Calculations on Ti2Cu2Au (P4/mbm) with DFT-r2SCAN yield an absorptive part ε_2 of the interband dielectric function averaged from 800 to 2500 nm of 27.
Calculations on IrBaGe2 (Cmcm) with DFT-r2SCAN yield an absorptive part ε_2 of the interband dielectric function averaged from 800 to 2500 nm of 24.
Calculations on SnCoTh (P-62m) with DFT-r2SCAN yield an absorptive part ε_2 of the interband dielectric function averaged from 800 to 2500 nm of 28.
Calculations on Zn2Ni5La5 (C2/m) with DFT-r2SCAN yield an absorptive part ε_2 of the interband dielectric function averaged from 800 to 2500 nm of 39.
Calculations on IrY2Ge2 (P4/mbm) with DFT-r2SCAN yield an absorptive part ε_2 of the interband dielectric function averaged from 800 to 2500 nm of 17.
Calculations on Ga2Rh2SrB (P4/mmm) with DFT-r2SCAN yield an absorptive part ε_2 of the interband dielectric function averaged from 800 to 2500 nm of 23.
Calculations on Zn2Pd8Ti (Immm) with DFT-r2SCAN yield an absorptive part ε_2 of the interband dielectric function averaged from 800 to 2500 nm of 43.
Calculations on Cu2Y2Si3 (Cmcm) with DFT-r2SCAN yield an absorptive part ε_2 of the interband dielectric function averaged from 800 to 2500 nm of 24.
Calculations on Ti5Si2Sb2 (Cmce) with DFT-r2SCAN yield an absorptive part ε_2 of the interband dielectric function averaged from 800 to 2500 nm of 39.
With r2SCAN+rVV10, we obtain for BiAgLa2 (P4/mmm) an absorptive part ε_2 of the interband dielectric function averaged from 800 to 2500 nm of 30.
Calculations on TiTa2S6 (C2/m) with r2SCAN+rVV10 yield an absorptive part ε_2 of the interband dielectric function averaged from 800 to 2500 nm of 4.1.
With DFT-r2SCAN, we obtain for VTa12 (R-3m) an absorptive part ε_2 of the interband dielectric function averaged from 800 to 2500 nm of 47.
Calculations on Sr2AgAl7 (P-4m2) with DFT-r2SCAN yield an absorptive part ε_2 of the interband dielectric function averaged from 800 to 2500 nm of 29.
Calculations on PdY4S3 (Cmmm) with DFT-r2SCAN yield an absorptive part ε_2 of the interband dielectric function averaged from 800 to 2500 nm of 25.
Calculations on Zn5Y4Ca (P4/mmm) with DFT-r2SCAN yield an absorptive part ε_2 of the interband dielectric function averaged from 800 to 2500 nm of 20.
With DFT-r2SCAN, we obtain for Cu4Sc3Ge2Si2 (Immm) an absorptive part ε_2 of the interband dielectric function averaged from 800 to 2500 nm of 22.
With DFT-r2SCAN, we obtain for IrHf (Cmcm) an absorptive part ε_2 of the interband dielectric function averaged from 800 to 2500 nm of 28.
Calculations on AlCrRh2 (P4/mmm) with DFT-r2SCAN yield an absorptive part ε_2 of the interband dielectric function averaged from 800 to 2500 nm of 40.
Calculations on Pd7Sr3B2 (R-3m) with DFT-r2SCAN yield an absorptive part ε_2 of the interband dielectric function averaged from 800 to 2500 nm of 35.
Calculations on Al3CuSc3Ge2 (P-62m) with DFT-r2SCAN yield an absorptive part ε_2 of the interband dielectric function averaged from 800 to 2500 nm of 25.
Calculations on Cu2SmGe2 (I4/mmm) with DFT-r2SCAN yield an absorptive part ε_2 of the interband dielectric function averaged from 800 to 2500 nm of 22.
With DFT-r2SCAN, we obtain for TlPd6Pa (P4/mmm) an absorptive part ε_2 of the interband dielectric function averaged from 800 to 2500 nm of 28.
Calculations on PtBa4Si3 (Pmm2) with DFT-r2SCAN yield an absorptive part ε_2 of the interband dielectric function averaged from 800 to 2500 nm of 18.
With DFT-r2SCAN, we obtain for RhRu3Ca2Si4 (P-4m2) an absorptive part ε_2 of the interband dielectric function averaged from 800 to 2500 nm of 25.
Calculations on Al2AgLaSi (Imm2) with DFT-r2SCAN yield an absorptive part ε_2 of the interband dielectric function averaged from 800 to 2500 nm of 39.
With DFT-r2SCAN, we obtain for PdHf2Sb (P21/m) an absorptive part ε_2 of the interband dielectric function averaged from 800 to 2500 nm of 32.
Calculations on CoThBN (P4/nmm) with DFT-r2SCAN yield an absorptive part ε_2 of the interband dielectric function averaged from 800 to 2500 nm of 14.
With DFT-r2SCAN, we obtain for OsSm3 (Pnma) an absorptive part ε_2 of the interband dielectric function averaged from 800 to 2500 nm of 42.
Calculations on TaRhGa (P-62m) with DFT-r2SCAN yield an absorptive part ε_2 of the interband dielectric function averaged from 800 to 2500 nm of 25.
With DFT-r2SCAN, we obtain for Sn9MgY2 (P4/mmm) an absorptive part ε_2 of the interband dielectric function averaged from 800 to 2500 nm of 97.
Calculations on Ni3MgLa2As4 (P-4m2) with DFT-r2SCAN yield an absorptive part ε_2 of the interband dielectric function averaged from 800 to 2500 nm of 22.
Calculations on Zn2CoTa (P4mm) with DFT-r2SCAN yield an absorptive part ε_2 of the interband dielectric function averaged from 800 to 2500 nm of 34.